- Ca₂CoTaO₆ (P2₁/m): r2SCAN+U G 90 GPa, Young's modulus 230 GPa
- CaRh₆P₄ (P6̄m2): DFT-r2SCAN E_f -0.92 eV atom⁻¹
- BaCa₂Pd₉ (R3̄m): DFT-r2SCAN real permittivity ε′ at 633 nm -3.5, imaginary part of the dielectric constant at a wavelength of 633 nm 22
- Li2Ni3RhO8 (C2/m): DFT-HSE06 computed electronic band gap 1.19 eV
- MgCdZn₂S₄ (I4̄2m): DFT-r2SCAN longitudinal piezoelectric e constant maximised over direction 0.27 C/m2, longitudinal d_max 3.7 pC/N, max. piezo charge constant d (shear mode) 7.4 pC/N, absolute value of the hydrostatic piezoelectric modulus d_h 0.0 pC/N, longitudinal piezoelectric g constant maximised over direction 51.0 mV m/N, max. coupling kt² 0.8 %
- Tl₂CaCuCl₆ (P4/mmm): DFT-HSE06 computed electronic band gap 0.92 eV
- SrCeO₃ (R3c): DFT-r2SCAN V/N 16.3 Å^3/atom
- amorphous SiN₁.₃₃₃, electrons trapped by the film itself: DFT-HSE06 (remark: this method missed its lab check in oxides; a learned potential made the glass; often inside a band) trap level σ over sites (vertical transition -1 → -2, energies from E_v) 0.42 eV
- SnGe₂S₆ (C2/c): r2SCAN+rVV10 distance to the convex hull 66 meV atom⁻¹, cohesive energy 3.71 eV atom⁻¹, mass density 3.46 g/cc, formation enthalpy with spin-orbit coupling -0.372 eV atom⁻¹
- KC₂N₂Br (C2/m): WC E_f 0.09 eV atom⁻¹
- Y2ZnSi (P21/m): DFT-r2SCAN V/N 22.9 Å^3/atom
- θ-Al₂O₃, Si(Al)-Hᵢ complex: PBE0 (remark: at or just beyond a band edge in HSE06) (0/2−) CTL above the VBM 7.12 eV, (0/2−) CTL below the CBM 0.20 eV
- HfZn (Pm3̄m): r2SCAN+rVV10 G 57 GPa, Young's modulus 150 GPa
- LaZnSn (P6₃/mmc): DFT-r2SCAN temperature coefficient of resistivity at 300 K 0.35 % per K, electrical resistivity at 77 K 11 uOhm cm, 8 nm wire resistivity at 300 K along the best of three axes 110 uOhm cm, current-weighted MFP at 300 K 16 nm, Drude scattering time τ at 300 K 36 fs, electronic contribution to the thermal conductivity at 300 K (Wiedemann–Franz law) 13 W/m·K
- (001)-oriented HBO surface (Pmmn): r2SCAN+rVV10 surface energy γ 0.13 J m-2
- Ba₃SnP₃ (Pnma): r2SCAN+rVV10 normalized first moment of the occupied P 3p projected density of states about E_F -2.55 eV
- KLiSe (P4/nmm): DFT-r2SCAN root-mean-square displacement of potassium along the c axis at 298 K 0.144 Å, u_rms,⊥c(K, 298 K) 0.137 Å, root-mean-square displacement of lithium along the c axis at 298 K 0.140 Å, u_rms,⊥c(Li, 298 K) 0.138 Å, root-mean-square displacement of selenium along the c axis at 298 K 0.121 Å, u_rms,⊥c(Se, 298 K) 0.108 Å
- amorphous Hf–Al–Sc–Mg–O (21.2 at.% Hf, 6.2 at.% Al, 5.5 at.% Sc, 3.6 at.% Mg and 63.5 at.% O): r2SCAN+rVV10 (remark: a learned potential made the glass) ρ 7.352 g/cc, Young's modulus 142.906 GPa, mean number of nearest neighbours around a cation 5.816, mean nearest-neighbour bond distance 2.059 Å, per-atom formation energy -3.595 eV atom⁻¹
- Hf₂Nb₂CN₃ (P4/mmm): DFT-r2SCAN E_f -1.38 eV atom⁻¹
- Ca₂NbPt₄Ge₃ (P4̄m2): DFT-r2SCAN Nb 4d electron count per atom (filled states) 4.3, normalized first moment of the occupied Nb 4d projected density of states about E_F -2.82 eV, Pt 5d electron count per atom (filled states) 9.0, normalized first moment of the occupied Pt 5d projected density of states about E_F -4.14 eV, Ge 4s electron count per atom (filled states) 1.5, normalized first moment of the occupied Ge 4s projected density of states about E_F -9.42 eV
- TlIn₂PaBr₈ (P2/m): r2SCAN+rVV10 distance to the convex hull 90 meV atom⁻¹, cohesive energy 3.34 eV atom⁻¹, mass density 4.62 g/cc, formation enthalpy with spin-orbit coupling -1.136 eV atom⁻¹
- Y₄Zr₄PbSb₃ (I4mm): DFT-HSE06 DOS within ~0.4 eV of E_F 0.634 states/eV per atom, mixing enthalpy with respect to P4/nmm YZrPb and P4/nmm YZrSb -0.434 meV atom⁻¹
- Na₃PbCe₂S₆ (C2/m): DFT-r2SCAN computed electronic band gap 0.00 eV
- zinc blende GaSb, Te(Sb)-V(Ga) complex: DFT-r2SCAN complex binding energy (positive = bound) for Te(Sb)[+] + V(Ga)[3−] ⇌ (Te(Sb)–V(Ga))[2−] 1.06 eV